- Cd3Ga3As3SeS2 (Cm): r2SCAN meta-GGA average distance from the As site to its 4 nearest neighbors 2.505 Å